DFT results

According to r2SCAN+SOC, AgF11Pd2 [Ibam, #72] has a spin-orbit-induced spin splitting in the valence band of 0.00 meV, a spin-splitting parameter α of the valence band of 0.00 eV Å, a spin splitting of the conduction band of 0.00 meV and a coefficient α of the linear-in-k spin splitting in the conduction band of 0.00 eV Å.
According to DFT (PBEsol), MgB4 [Pnma] has a calculated direct band gap of 0.757 eV.
At the DFT (r2SCAN) level, Cr2HfMnS6 [R3, #146] shows an energy above the hull (EAH) of 101 meV atom⁻¹, a cohesive energy (E_coh) of 4.65 eV per atom, a crystallographic density D_x of 4.73 g/cc and an E_form (SOC) of -1.215 eV per atom.
According to DFT (r2SCAN), O5V2 [Pbam, #55] has a band-gap shift per unit pressure of 17.3 meV/GPa, a calculated V(dE_g/dV) of -0.46 eV and a bulk modulus (K) of 26.9 GPa. As measured, O5V2 (Pmmn) has a bulk modulus of 50 GPa.
At the HSE06+SOC level, MoZn7 [Fm-3m] shows an intrinsic Seebeck coefficient at room temperature with DOS scattering of 8 μV K⁻¹, an intrinsic Seebeck coefficient at 600 K with DOS scattering of 15 μV K⁻¹ and an intrinsic Seebeck coefficient at 900 K with DOS scattering of 19 μV K⁻¹.
At the DFT (r2SCAN) level, AuCu II shows an Im ε_inter at ħω = 0.5 eV of 107, an Im ε_inter at ħω = 0.75 eV of 33, an Im ε_inter at ħω = 1 eV of 11, an Im ε_inter at ħω = 1.25 eV of 4.2, an Im ε_inter at ħω = 1.5 eV of 2.5 and an Im ε_inter at ħω = 2 eV of 7.4.
At the MS-PBEl level, In6SnSr2 [P-3m1, #164] shows a V/N of 29 Å3/atom.
At the DFT (r2SCAN) level, GdYCu2O2S2 [P4mm] shows a magnetic moment of 0.0 μB per atom.
According to DFT (r2SCAN), Ca2Cu3NiSn4 [P-4m2, #115] has a N(E_F) with SOC of 0.44 per eV per atom.
According to DFT (r2SCAN), the (21-34) surface of AlO6Y3 [R-3, #148] (outermost layer Y2O3, subsurface YO3) has an offset of occupied surface levels above the VB edge of 0.76 eV, an unoccupied surface-state position below the conduction band edge of 1.45 eV and a direction-averaged surface stress (tensile positive) of 0.2 N/m.
At the DFT (r2SCAN) level, CMgN2 [R-3m, #166] shows a thermal pressure coefficient along the a axis at room temperature of 3.1 MPa/K, a ∂P_b/∂T at constant strain at room temperature of 3.1 MPa/K and a thermal pressure coefficient along the c axis at room temperature of 2.9 MPa/K.
According to DFT (r2SCAN), CaCoP2Rh [I-4m2, #119] has an elastic stiffness constant C11 of 250 GPa, an elastic stiffness constant C12 of 70.5 GPa, an elastic stiffness constant C13 of 66.4 GPa, an elastic stiffness constant C33 of 186 GPa, an elastic stiffness constant C44 of 89.1 GPa and an elastic stiffness constant C66 of 72.6 GPa.
According to r2SCAN+rVV10, Ag3S2SbTe2 [C2, #5] has a crystallographic density D_x of 5.99 g/cc, an energy above the convex hull of competing phases of 87 meV atom⁻¹ and a cohesive energy (E_coh) of 2.99 eV per atom.
At the r2SCAN+rVV10 level, Pm-3m SmRh(110) on F-43m InAs(110) shows a shortest interatomic distance across the interface of 2.54 Å and an interface dipole barrier of -0.806 eV.
At the DFT (r2SCAN) level, AuGaMn [P-6m2, #187] shows a mean atoms-in-molecules (AIM) charge on Mn of 0.86 e, a mean atoms-in-molecules (AIM) charge on Au of -1.02 e and a mean atoms-in-molecules (AIM) charge on Ga of 0.16 e.
According to DFT (r2SCAN), GaIn2Sr [Amm2, #38] has a worst-axis resistivity scaling figure of merit ρ_0 × λ of 27.9 ×10⁻¹⁶ Ω m².
At the DFT (r2SCAN) level, Mn2PdPt3 [Pmc2_1, #26] shows a ΔE_f of -0.6 eV per atom.
At the HSE12s level, the (11-20) surface of AuFePt2 [R-3m, #166] (4.1 Å film) (remark: doubtful: it includes the strain energy of another functional's geometry) shows a surface energy of 1.5 J/m^2.
At the CHGNet 0.3.0+D3(BJ) (machine-learned potential) level, S3SeSn2 [P-1, #2] (+1.6% biaxial strain in the (100) plane, other dimensions held) shows a frequency of the lowest Γ-point optical mode (negative values denote imaginary frequencies) of 47.38 cm-1.
At the DFT (r2SCAN) level, Ag2Rb2Se4Sn [C222, #21] shows a photon energy at which the absorption coefficient reaches 10 μm⁻¹ of 2.888 eV, a R(589 nm) of 19.74 %, a real refractive index (589 nm) of 2.559, an extinction coefficient at 589 nm of 0.292, a real refractive index (193 nm) of 2.059 and an extinction coefficient at 193 nm of 1.544.
At the r2SCAN+rVV10 level, CH6CdCl3N3 [Pnma, #62] shows a mean atoms-in-molecules (AIM) charge on Cd of 1.20 e, a mean atoms-in-molecules (AIM) charge on C of 1.87 e, a mean atoms-in-molecules (AIM) charge on N of -1.31 e, a mean atoms-in-molecules (AIM) charge on H of 0.48 e and a mean atoms-in-molecules (AIM) charge on Cl of -0.67 e.
According to DFT (r2SCAN), Hf2N3Sc [P6_3mc, #186] has a crystallographic density D_x of 10.69 g/cc, an energy above the convex hull of competing phases of 2 meV atom⁻¹, a cohesive energy (E_coh) of 7.27 eV per atom and a density of states at the Fermi level of 0.14 per eV per atom.
At the DFT (r2SCAN) level, Au8CaPd4 [I4/mmm, #139] shows a calculated energy band gap of 0.0 eV.
At the DFT (r2SCAN) level, Zn2NBr [Pna21] shows a V/N of 18 Å3/atom.
At the hybrid DFT (HSE06) level, α-S3Sm2 (no spin) shows a V/N of 23 Å3/atom.
At the r2SCAN+U level, CoEu2O14S2Te2 [P-1, #2] shows a crystallographic density D_x of 5.12 g/cc.
At the DFT (r2SCAN) level, BaF6Os [R-3, #148] shows an electron effective mass along c of 22 m_e.
According to r2SCAN+rVV10 with HSE06 band edges, Cc Ga2Se3(010) on R-3m Ba2NF(10-14) has an E_v(Ga2Se3) - E_v(Ba2NF) of -0.31 eV and an E_c(Ga2Se3) - E_c(Ba2NF) of -0.09 eV.
At the r2SCAN+rVV10 level, amorphous Zr35La13Te52 oxide (remark: a learned potential made the glass; this method failed its lab check; its conductivities tend to be low) shows an Allen–Feldman (AF) thermal conductivity at room temperature of 0.591 W/m·K and an α(300 K) of 0.278 mm²/s.
According to DFT (r2SCAN), SrScIn4O8 [R3m] has a Sr 4d partial density of states at the Fermi level per eV per Sr atom of 0.053, a Sc 3d partial density of states at the Fermi level per eV per Sc atom of 0.042, an In 5s partial density of states at the Fermi level per eV per In atom of 0.16, an In 5p partial density of states at the Fermi level per eV per In atom of 0.053 and an O 2p partial density of states at the Fermi level per eV per O atom of 0.068.
At the r2SCAN+rVV10 with HSE06 band edges level, Cl on O's site in WO2Cl2 [Pmc21] (site 2a at 0 0.49 0.48) (remark: further charges may be stable) shows a (+/0) level relative to the valence band maximum of 2.31 eV and a (+/0) level's depth below the conduction band minimum of 0.89 eV.
According to r2SCAN+rVV10, the Ca2Ge(100)/Ag2SiO3(010) interface has an ideal work of separation of 2.66 J/m^2, a shortest interatomic distance across the interface of 2.16 Å and an interface dipole barrier of -2.70 eV.